Simulation summary

compound  space group  method  volume of the unit cell [Å³]  number of formula units Z  volume per atom [Å³]
tetragonal Hg<sub>6</sub>SeTe<sub>5</sub>  #115  PET-OMat-S (machine-learned potential)  431.2  1  35.93